- Zr6RuPt (space group I4/mmm, No. 139): DFT-r2SCAN first-neighbor distance r(Zr–Pt) 2.86 Å, first-neighbor distance r(Zr–Ru) 2.86 Å, shortest Zr–Zr distance 3.12 Å
- K2SrMgCl6 (space group P21/c): r2SCAN+rVV10 first-neighbor distance r(Mg–Cl) 2.50 Å, first-neighbor distance r(Sr–Cl) 2.84 Å, first-neighbor distance r(K–Cl) 3.11 Å
- MnAu6Zn (space group C2/m): DFT-r2SCAN first-neighbor distance r(Au–Zn) 2.80 Å, first-neighbor distance r(Mn–Au) 2.83 Å, shortest Au–Au distance 2.84 Å
- HfRh3 (space group Pm-3m): DFT-r2SCAN first-neighbor distance r(Hf–Rh) 2.77 Å
- SrPb(CN2)Cl2 (space group Cm, No. 8): DFT-r2SCAN first-neighbor distance r(C–N) 1.23 Å, first-neighbor distance r(Pb–N) 2.51 Å, first-neighbor distance r(Sr–N) 2.65 Å, first-neighbor distance r(Sr–Cl) 2.96 Å
- Nb3CrB7 (space group Cmcm): DFT-r2SCAN shortest B–B distance 1.71 Å, first-neighbor distance r(Cr–B) 2.16 Å, first-neighbor distance r(Nb–B) 2.38 Å
- SrSi7N10 (space group Pc, No. 7): DFT-r2SCAN first-neighbor distance r(Si–N) 1.66 Å, first-neighbor distance r(Sr–N) 2.65 Å
- KLiNpSe3 (space group P21/m, No. 11): r2SCAN+rVV10 first-neighbor distance r(Li–Se) 2.53 Å, first-neighbor distance r(Np–Se) 2.74 Å, first-neighbor distance r(K–Se) 3.38 Å
- Rb3MgCd2F9 (space group P-3m1, No. 164): DFT-r2SCAN first-neighbor distance r(Mg–F) 2.00 Å, first-neighbor distance r(Cd–F) 2.21 Å, first-neighbor distance r(Rb–F) 3.01 Å
- AuRhF6 (space group C2/m, No. 12): r2SCAN+rVV10 first-neighbor distance r(Rh–F) 1.92 Å, first-neighbor distance r(Au–F) 1.97 Å
- Ce3Pb2Sn5 (space group Cmmm, No. 65): DFT-r2SCAN shortest Sn–Sn distance 3.01 Å, first-neighbor distance r(Ce–Sn) 3.29 Å, first-neighbor distance r(Pb–Sn) 3.29 Å
- Ca2Pd4AgAs3 (space group P-4m2, No. 115): DFT-r2SCAN first-neighbor distance r(Pd–As) 2.38 Å, first-neighbor distance r(Pd–Ag) 2.63 Å, first-neighbor distance r(Ca–Pd) 3.22 Å
- LaPt2Zn9 (space group I41/amd, No. 141): DFT-r2SCAN first-neighbor distance r(Pt–Zn) 2.59 Å, first-neighbor distance r(La–Zn) 3.31 Å
- Rb2Cu3PuF12 (space group P-1, No. 2): r2SCAN+U first-neighbor distance r(Cu–F) 1.89 Å, first-neighbor distance r(Pu–F) 2.16 Å, first-neighbor distance r(Rb–F) 3.07 Å
- BaHfBr6 (space group C2/m, No. 12): r2SCAN+rVV10 first-neighbor distance r(Hf–Br) 2.58 Å, first-neighbor distance r(Ba–Br) 3.23 Å
- Bi2MgIrO6 (space group P21/c, No. 14): DFT-r2SCAN first-neighbor distance r(Ir–O) 2.00 Å, first-neighbor distance r(Mg–O) 2.08 Å, first-neighbor distance r(Bi–O) 2.33 Å